Computed values

vdW-DF-C09 run on Ti₂SSe₃ (P3m1) finished: unit-cell volume = 121.5 Å³, number of formula units Z = 1
r²SCAN run on GeHfO₃ (Pm3̄m) finished: unit-cell volume (5 atoms) = 67.88 Å³, volume per atom = 13.58 Å³